Calculated properties

## monoclinic Sc4AuSe3 in P2/c, neutral gold vacancy (V(Au)), 32-atom simulation cell
GGA-PBEsol results
density of states within about 0.4 eV of the Fermi energy: 0.582 states/eV per atom

## polydymite (Ni3S4)
GGA-PBEsol results
density of states within about 0.4 eV of the Fermi energy: 0.612 states/eV per atom

## trigonal TaTi in P-3m1, (4,4) superlattice
r²SCAN results
density of states within about 0.4 eV of the Fermi energy: 1.272 states/eV per atom

## monoclinic ScTiPd3Au4 in Cm
mBEEF results
density of states within about 0.4 eV of the Fermi energy: 0.472 states/eV per atom

## Ti6Ir7Al16 in Fm-3m
DFT-LDA results
remark: doubtful
density of states within about 0.4 eV of the Fermi energy: 0.535 states/eV per atom

## rhombohedral WTi2VC4 in R-3m
r²SCAN+rVV10 results
density of states within about 0.4 eV of the Fermi energy: 0.355 states/eV per atom

## monoclinic TiSn2VSe3S5 in Pm
DFT-LDA results
density of states within about 0.4 eV of the Fermi energy: 0.451 states/eV per atom
degree of spin polarisation around EF: 35.39 %
largest local spin magnetic moment μ_spin: 1.031 Bohr magnetons

## monoclinic Ni5AgCu4Sb2 in Cm
GGA-PBEsol results
density of states within about 0.4 eV of the Fermi energy: 0.539 states/eV per atom